Computed values

| Compound | Space group | Functional | Result |
|---|---|---|---|
| ZnInAsSe | R3m | r²SCAN+rVV10 | calculated density 5.44 g/cm3; E_compound − E_competing phases 49 meV per atom; E_coh 3.07 eV per atom |
| AsCeS | Pnma | r²SCAN | closest As–As contact distance 2.56 Å; shortest Ce–S bond length 2.89 Å |
| SiO2(110) [I-42d]/Bi2Te2S(0001) junction | - | r²SCAN+rVV10 | minimum atom–atom distance between film and substrate 2.62 Å |
| AsRbZn | P4/nmm | GGA-PBEsol | elastic tensor component C44 12.09 GPa; VRH Poisson's ratio 0.224; longitudinal acoustic velocity (polycrystalline average) 3.064 km s⁻¹; polycrystalline shear wave velocity 1.827 km s⁻¹; Debye temperature ΘD from the average sound velocity 204.8 K |
| Au3Pd | Pmmn | r²SCAN | ε″ (interband, 3 eV) 10; ε″ (interband, 5 eV) 5.0 |
| PbSnTe2 | P4/mmm | HSE06 + spin-orbit coupling | intrinsic carrier density at 300 K 1.7e+18 cm^-3; intrinsic carrier density at 600 K 8.3e+18 cm^-3; intrinsic carrier density at 900 K 2e+19 cm^-3 |
| Se2Zr | R-3m | HSE06 + spin-orbit coupling | undoped thermopower S at 600 K with relaxation time inversely proportional to the DOS 337 μV K⁻¹; undoped thermopower S at 900 K with relaxation time inversely proportional to the DOS 173 μV K⁻¹ |
| Cr2MoRh5 | I4/mmm | r²SCAN | Mo 4d orbital occupancy per atom 5.2; normalized first moment of the occupied Mo 4d projected density of states about EF -2.99 eV; Cr 3d orbital occupancy per atom 4.9; normalized first moment of the occupied Cr 3d projected density of states about EF -2.29 eV; Rh 4d orbital occupancy per atom 8.2; normalized first moment of the occupied Rh 4d projected density of states about EF -3.15 eV |